- SrPrAl3O7 [Cmm2]: r2SCAN conventional cell volume 645.1 Å³, number of formula units Z 4
- ordered PtCoGe0.5Si1.5 [Pm]: SevenNet-0 (machine-learned potential) unit cell volume 111.1 Å³, number of atoms in the cell 8
- CaMg2S3 [C2/m]: LDA unit cell volume 221.0 Å³, number of formula units Z 2
- C4H6ClLiN2 [Pca2_1]: r2SCAN+rVV10 volume of the unit cell 680.4 Å³, number of atoms in the cell 56, volume per atom 12.15 Å³
- Ta3SnSi [Cmmm]: r2SCAN conventional cell volume (20 atoms) 352.0 Å³, volume per atom 17.60 Å³
- Ga5AlP4Sb2 [Pmm2]: r2SCAN unit cell volume (Z = 1) 274.8 Å³, volume per atom 22.90 Å³
- Ru2Mn [P-3m1]: PBEsol (remark: not the ground state) unit cell volume 39.12 Å³, number of formula units Z 1
- Ca2TiRuO6 [P4/mmm]: MACE-MPA-0 (machine-learned potential) unit cell volume (Z = 1) 119.4 Å³, volume per atom 11.94 Å³
- In2SnTe4S [P1]: r2SCAN (remark: doubtful: it relaxed to a cell whose proportions differ from the given one's by over 8%) unit cell volume (Z = 1) 316.9 Å³, volume per atom 39.61 Å³
- Pb4SnSe5 [C2/m]: HSE06 conventional cell volume 579.2 Å³, number of formula units Z 2, volume per atom 28.96 Å³
- Zr3PtCu2Al3 [P-62m]: rMS-RPBEl unit-cell volume (9 atoms) 153.2 Å³
- PbZrO2I2 [P4mm]: SevenNet-0+D3(BJ) (machine-learned potential) cell volume 137.3 Å³, number of formula units Z 1, volume per atom 22.88 Å³
- CsBaScBr6 [P-31c]: r2SCAN+rVV10 unit cell volume (18 atoms) 737.5 Å³
- K2Na2OBr2 [I4/mmm]: WC cell volume 388.8 Å³, number of formula units Z 2
- L12 Fe3Ga: r2SCAN unit-cell volume 48.28 Å³, number of formula units Z 1
- Mo3B [Cmcm]: PBEsol unit cell volume (16 atoms) 204.5 Å³
- Tl4Bi [R-3m]: r2SCAN unit cell volume (hexagonal axes, Z = 3) 460.2 Å³
- In2GaP2Sb [Cm]: PBEsol cell volume 314.1 Å³, number of formula units Z 2, volume per atom 26.17 Å³
- NiSe4 [C2/c]: r2SCAN+rVV10 unit cell volume 438.6 Å³, number of atoms in the cell 20
- Gd3La5Ir2Pb2 [F-43m]: PBE+U cell volume (Z = 8) 2919 Å³
- CuInSnTe3Se [P1]: PET-MAD-S 1.6+D3(BJ) (machine-learned potential) unit cell volume 215.0 Å³, number of atoms in the cell 7
- θ-TaN: MACE-MPA-0 (machine-learned potential) cell volume 21.71 Å³, number of formula units Z 1
- calcium-ferrite-type CaGa2O4 [Pnma]: r2SCAN+rVV10 conventional cell volume (Z = 4) 285.0 Å³, volume per atom 10.18 Å³
- Sc3PbC [Pm-3m]: r2SCAN volume of the conventional unit cell 93.95 Å³, number of formula units Z 1